{"formula": "rhombohedral PtSnS₄", "sg": "R3̄m, no. 166", "xc": "r2SCAN+rVV10", "conventional cell volume (hexagonal axes, Z = 3) [Å³]": 383.4}
{"formula": "layered LiCoO2", "sg": "R-3m", "xc": "vdW-DF-cx", "unit cell volume (hexagonal axes) [Å³]": 96.70, "number of formula units Z": 3}
{"formula": "Hf3P2S3", "sg": "P-62m", "xc": "PET-OMAD-S (machine-learned potential)", "volume of the conventional unit cell [Å³]": 149.9, "number of atoms in the cell": 8}
{"formula": "orthorhombic MnFe₂", "sg": "Cmcm, no. 63", "xc": "DFT (r2SCAN)", "unit cell volume [Å³]": 156.8, "number of atoms in the cell": 12, "volume per atom [Å³]": 13.07}
{"formula": "monoclinic MnCr₂O₆", "sg": "P2₁/c, no. 14", "xc": "r2SCAN+U", "unit-cell volume [Å³]": 169.4, "number of formula units Z": 2, "volume per atom [Å³]": 9.410}
{"formula": "Fe4NiPd3", "sg": "C2/m", "xc": "DFT (r2SCAN)", "conventional cell volume (Z = 2) [Å³]": 209.9}
{"formula": "tetragonal CaRhN", "sg": "P4₂/mmc, no. 131", "xc": "SevenNet-l3i5 (machine-learned potential)", "cell volume V [Å³]": 96.61, "number of atoms in the cell": 6, "volume per atom [Å³]": 16.10}
{"formula": "orthorhombic Ti₂GeSi", "sg": "Pmma, no. 51", "xc": "DFT (PBEsol)", "unit-cell volume (8 atoms) [Å³]": 135.3}
{"formula": "monoclinic Cs₃Ag₂AuBi₂", "sg": "C2/m, no. 12", "xc": "DFT (PBE)", "unit cell volume [Å³]": 650.2, "number of formula units Z": 2}
{"formula": "A15 trimolybdenum silicide", "xc": "DFT (r2SCAN)", "unit cell volume [Å³]": 116.8, "number of atoms in the cell": 8, "volume per atom [Å³]": 14.60}
{"formula": "cubic Sr₂Ir", "sg": "Fm3̄m, no. 225", "xc": "DFT (r2SCAN)", "cell volume (Z = 4) [Å³]": 375.3, "volume per atom [Å³]": 31.27}
{"formula": "tetragonal Ti₂Ir", "sg": "I4/mcm, no. 140", "xc": "DFT (r2SCAN)", "unit cell volume [Å³]": 203.8, "number of formula units Z": 4}
{"formula": "orthorhombic In₄GaN₅", "sg": "Immm, no. 71", "xc": "AM05", "cell volume (20 atoms) [Å³]": 238.9, "volume per atom [Å³]": 11.95}
{"formula": "Pb2MnNbO6", "sg": "P21/m", "xc": "PBE+U", "unit cell volume [Å³]": 269.8, "number of formula units Z": 2}
{"formula": "Cs2CrMnF10", "sg": "Pmc21", "xc": "PBE+U", "conventional cell volume [Å³]": 518.0, "number of atoms in the cell": 28}
{"formula": "hexagonal nickel antimonide", "xc": "DFT (r2SCAN)", "unit cell volume [Å³]": 68.48, "number of atoms in the cell": 4}
{"formula": "rock salt barium selenide", "sg": "Fm3̄m, no. 225", "xc": "DFT (PBEsol)", "cell volume (Z = 4) [Å³]": 284.7}
{"formula": "Ni12In2AlTe2", "sg": "I4mm", "xc": "DFT (r2SCAN)", "unit cell volume (Z = 2) [Å³]": 460.0}
{"formula": "hexagonal Hf₂GeN", "sg": "P6₃/mmc, no. 194", "xc": "SevenNet-l3i5 (machine-learned potential)", "cell volume V (8 atoms) [Å³]": 121.3, "volume per atom [Å³]": 15.16}
{"formula": "triclinic AgZn₂I₅", "sg": "P1, no. 1", "xc": "PBEsol+D3", "volume of the conventional unit cell [Å³]": 251.8, "number of atoms in the cell": 8, "volume per atom [Å³]": 31.47}
{"formula": "monoclinic Sr₂Li₂CuAgO₄", "sg": "C2, no. 5", "xc": "DFT (r2SCAN)", "unit cell volume [Å³]": 579.4, "number of formula units Z": 4, "volume per atom [Å³]": 14.48}
{"formula": "orthorhombic LaRh₃O₆", "sg": "Cmmm, no. 65", "xc": "DFT (r2SCAN)", "unit cell volume (Z = 2) [Å³]": 243.4}
{"formula": "cubic Cu₃ZnO₄", "sg": "P4̄3m, no. 215", "xc": "MS-B86bl", "unit-cell volume [Å³]": 93.60, "number of formula units Z": 1, "volume per atom [Å³]": 11.70}
{"formula": "triclinic Na₄Cd₂SnSiS₈", "sg": "P1, no. 1", "xc": "r2SCAN+rVV10", "unit cell volume (16 atoms) [Å³]": 402.7, "volume per atom [Å³]": 25.17}
{"formula": "monoclinic NaUO(PO₄)", "sg": "C2/c, no. 15", "xc": "r2SCAN+U", "unit-cell volume (Z = 4) [Å³]": 471.4, "volume per atom [Å³]": 14.73}
{"formula": "monoclinic C₈H₇BrO₄", "sg": "P2₁/c, no. 14", "xc": "r2SCAN+rVV10", "unit cell volume [Å³]": 829.6, "number of formula units Z": 4, "volume per atom [Å³]": 10.37}
{"formula": "monoclinic Zn₂Ge₂AsP₃", "sg": "C2, no. 5", "xc": "DFT (r2SCAN)", "unit cell volume [Å³]": 328.5, "number of formula units Z": 2}
{"formula": "triclinic Lu₃TaV₇SiO₂₄", "sg": "P1, no. 1", "xc": "hybrid DFT (HSE06)", "conventional cell volume [Å³]": 416.2, "number of atoms in the cell": 36}
{"formula": "rhombohedral PdAu₂In₄", "sg": "R3̄m, no. 166", "xc": "DFT (r2SCAN)", "unit cell volume (hexagonal axes) [Å³]": 469.3, "number of formula units Z": 3}
{"formula": "monoclinic Sn₇RuO₁₆", "sg": "C2, no. 5", "xc": "r2SCANh", "cell volume V (Z = 2) [Å³]": 556.8}
{"formula": "zinc-blende SiGe", "sg": "F-43m", "xc": "SevenNet-0 (machine-learned potential)", "volume of the unit cell [Å³]": 175.3, "number of formula units Z": 4}
{"formula": "tetragonal Li₄Ru₆Ga₂Al₅", "sg": "I4/mmm, no. 139", "xc": "DFT (r2SCAN)", "unit-cell volume (Z = 2) [Å³]": 500.8}